First-principles data

Compound, Space group, Theory, Result
L10 PdFe, -, MEAM (force field), cell volume 27.30 Å³; number of formula units Z 1
ZnAuSrSi2, "F222, No. 22", HSE, unit-cell volume 387.4 Å³; number of atoms in the cell 20
RuNi2Cu2, Imm2, r²SCAN, unit cell volume 115.6 Å³; number of formula units Z 2; volume per atom 11.56 Å³
NiW2Ti, "Pmmm, No. 47", r²SCAN, unit cell volume (4 atoms) 58.68 Å³